With HSE, we obtain for ZrI2Br [#40] a sizes of the largest moments within atomic spheres (Zr) of 0.24 μB.